Computed values

We ran DFT-PBEsol on SrSiS$_3$ in Pm-3m and found that its cell volume (Z = 1) is 98.43 Å³. We ran r2SCAN+rVV10 on Ge$_5$As$_2$Te in Imm2 and found that its cell volume (Z = 4) is 790.1 Å³ and its volume per atom is 24.69 Å³. When A15 trivanadium silicide is calculated with DFT-PBE, the cell volume (8 atoms) is 104.0 Å³. When Hg$_5$Se$_4$S in R3m is calculated with r2SCAN+rVV10, the cell volume (hexagonal axes) is 849.0 Å³ and the number of formula units Z is 3. We ran DFT-PBE on La2CrRhO6 in I4/m and found that its cell volume is 244.2 Å³, its number of atoms in the cell is 20 and its volume per atom is 12.21 Å³. When Na$_2$Pb$_3$PuSe$_6$ in C2/m is calculated with r2SCAN+rVV10, the cell volume (24 atoms) is 653.5 Å³. We ran r2SCAN+rVV10 on Ba$_2$InTeS$_5$ in Cmc2$_1$ and found that its cell volume (36 atoms) is 977.4 Å³. We ran rSCAN on CsLiTeSe in P3m1 and found that its cell volume (4 atoms) is 148.0 Å³. We ran MACE-MPA-0 (machine-learned potential) on Co2GeSi in P21 and found that its cell volume is 92.31 Å³ and its number of formula units Z is 2. When CdZnSe2 in Cm is calculated with PET-OMAD-S (machine-learned potential), the cell volume (16 atoms) is 401.4 Å³. We ran DFT-PBEsol on Ca8Bi3SbO2 in Amm2 and found that its cell volume (Z = 2) is 717.4 Å³. When CdZn2SeTe2 in Cm is calculated with DFT (LDA), the cell volume is 326.8 Å³ and the number of formula units Z is 2. When Ca$_2$HgI$_4$ in R-3m is calculated with rVV10, the cell volume (hexagonal axes) is 846.5 Å³, the number of formula units Z is 3 and the volume per atom is 40.31 Å³. When TaCu in P4/nmm is calculated with OFR2, the cell volume (Z = 2) is 58.70 Å³. We ran r2SCAN+rVV10 on Cs$_3$Sm$_3$ZrS$_8$ in R-3m and found that its cell volume (hexagonal axes, Z = 3) is 1379 Å³. When NiSnSb$_2$ in Immm is calculated with DFT-r2SCAN, the cell volume (Z = 8) is 764.8 Å³ and the volume per atom is 23.90 Å³. We ran r2SCAN+rVV10 on In$_7$IrSe$_{20}$ in P1 and found that its cell volume (28 atoms) is 778.1 Å³. We ran DFT-r2SCAN on KF$_3$ in I4/mcm and found that its cell volume is 250.1 Å³, its number of formula units Z is 4 and its volume per atom is 15.63 Å³. When Zr$_3$NbO$_8$ in R-3m is calculated with DFT-PBEsol, the cell volume (hexagonal axes, Z = 3) is 383.6 Å³. When YSbCu$_2$Te$_4$ in P2/m is calculated with MACE-MPA-0+D3(BJ) (machine-learned potential), the cell volume (Z = 1) is 215.3 Å³. When LiAu$_2$Al$_2$ in P-3m1 is calculated with DFT-r2SCAN, the cell volume (5 atoms) is 84.65 Å³ and the volume per atom is 16.93 Å³. We ran EAM (force field) on TiMo in Cmme and found that its cell volume (Z = 4) is 132.3 Å³. When HfTi$_7$Mo$_6$ in Pm is calculated with DFT-PBEsol, the cell volume is 223.0 Å³ and the number of formula units Z is 1. We ran PET-MAD-S 1.6 (machine-learned potential) on In$_4$NSb$_3$ in Pmm2 and found that its cell volume is 230.9 Å³ and its number of formula units Z is 1. When cubic Laves phase ZrCr$_2$ is calculated with PBE+D3, the cell volume is 352.3 Å³ and the number of atoms in the cell is 24. We ran DFT-PBEsol on LaYMn$_2$Ru$_2$P$_4$ in C222 and found that its cell volume (Z = 2) is 306.2 Å³. We ran r2SCAN+rVV10 on Hf$_4$PtSe$_5$Te$_5$ in P3m1 and found that its cell volume (15 atoms) is 410.0 Å³. We ran PET-OMat-S (machine-learned potential) on HfWO$_5$ in I4mm and found that its cell volume is 277.1 Å³, its number of atoms in the cell is 14 and its volume per atom is 19.79 Å³. We ran DFT-PBEsol on L12 scandium trialuminide in Pm-3m and found that its cell volume is 67.31 Å³, its number of atoms in the cell is 4 and its volume per atom is 16.83 Å³. When Ag$_3$Au$_3$Sn$_2$ in Pm is calculated with PET-OMat-S (machine-learned potential), the cell volume is 157.1 Å³ and the number of formula units Z is 1. We ran DFT-HSE06 on delafossite YCuO$_2$ in R-3m and found that its cell volume (hexagonal axes) is 183.8 Å³ and its number of formula units Z is 3. We ran MACE-MPA-0 (machine-learned potential) on hafnium titanate (HfTiO$_4$) in Pc and found that its cell volume (12 atoms) is 132.7 Å³.